Calculated properties

## V₃O₂Te₄(201) [C2/m]
DFT (r2SCAN) results
specific surface energy: 0.83 J m-2

## BaSr₂Al₂N₄(001) [Pnna]
DFT (r2SCAN) results
specific surface energy: 0.88 J m-2

## Fe₃Ni₄Ga(114) [I4/mmm]
DFT (r2SCAN) results
specific surface energy: 1.98 J m-2

## CaEu₂Zn(001) [P4/mmm]
DFT (r2SCAN) results
specific surface energy: 0.49 J m-2